Calculated properties

orthorhombic NiSiTe [Pca21, no. 29] (temperature: 600 K) was studied in r2SCAN, where its frequency below which heat is carried in 100 nm grains (50%) equals 73 cm-1 and its frequency below which heat is carried in 100 nm grains (90%) equals 145 cm-1.
Within r2SCAN, orthorhombic LaY2Ga4 [Immm, no. 71] is found to have an elastic constant (C44) of 47.2 GPa, an elastic constant (C55) of 52.5 GPa and an elastic constant (C66) of 63.3 GPa.
Within r2SCAN, NiAs-type VS [P63/mmc] (remark: without LO-TO splitting) is found to have a top optical phonon of 400 cm⁻¹.
Within r2SCAN+rVV10, a neutral vacant Ge site (Va_Ge) in trigonal CdGe2I6 [P-31m, no. 162] (under germanium-rich conditions) is found to have a defect formation energy of 1.69 eV.
Within r2SCAN, the (101) surface of CuRu2O6 [P42/mnm] (ending in O over RuO) is found to have a surface energy of 0.98 J/m².
tetragonal HfNiCu [I4mm, no. 107] was studied in r2SCAN, where its mean Bader charge (Hf) equals 1.53 e, its mean Bader charge (Ni) equals -0.88 e and its mean Bader charge (Cu) equals -0.66 e.
Within DD-RSH-CAM, a Ga interstitial (Ga_i) in GaN (remark: further charges may be stable) is found to have a transition level above valence band (+3/+2) of 2.53 eV, a transition level below conduction band (+3/+2) of 1.10 eV, a transition level above valence band (+2/+1) of 2.93 eV, a transition level below conduction band (+2/+1) of 0.70 eV, a transition level above valence band (+1/0) of 3.60 eV and a transition level below conduction band (+1/0) of 0.03 eV.
Within r2SCAN+U, Ac4MgCr3O12 [P-1] is found to have a net spin moment (with spin-orbit coupling) of 2.00 μB per formula unit.
Within r2SCAN+U and HSE06, orthorhombic Nd3FeO6 [Cmc21, no. 36] is found to have a largest longitudinal e of 0.21 C/m², a largest longitudinal d of 2.4 pC/N, a largest shear d of 5.9 pC/N, a size of hydrostatic d of 0.4 pC/N, a largest longitudinal g of 18.6 mV m/N and a largest thickness coupling k2 of 0.2 %.
ScZr4S8 [R-3m] was studied in r2SCAN, where its unscreened plasma energy of free electrons equals 3.51 eV, its least unscreened plasma energy over polarisations equals 2.49 eV, its lowest plasmon equals 1.48 eV, its width of clear window above plasmon equals 0.00 eV, its sunlight absorbed by an opaque piece equals 64 % and its daylight through a 10 nm film equals 70 %.
tetragonal ordered ZnS0.75Se0.25 [P-4m2, no. 115] (at 8 gigapascals) was studied in HSE06, where its calculated smallest direct gap equals 3.343 eV.
Within r2SCAN, tetragonal Mg3Pd12Sb [P4/mmm, no. 123] is found to have a permittivity at 633 nm (ε1) of -5.4 and a permittivity at 633 nm (ε2) of 21.